| Formula | Space group | Method | Electron effective mass along the b axis [m_e] | Effective mass of electrons at an angle of 8° to [10−1] [m_e] | Effective mass of electrons at an angle of 15° to [101] [m_e] |
|---|---|---|---|---|---|
| monoclinic C12H10FN3O | P21, No. 4 | r²SCAN+rVV10 | 12 | 18 | 34 |